Simulation summary

Calculations on an isolated Mg impurity in orthorhombic platinum silicide with r2SCAN meta-GGA (remark: it replaces Si) yield an enthalpy of dissolution per solute atom at saturation of -0.23 eV and a ΔV on adding the solute of 1.5 Å³ per solute atom.
With r2SCAN meta-GGA, we obtain for La2Cu2Zn3 (C2/m) a volume-normalised absorption cross-section of a small spherical particle in water over 400–700 nm of 19 μm²/μm³ and a volume-normalised absorption cross-section of a small spherical particle in water over 700–1350 nm of 3.9 μm²/μm³.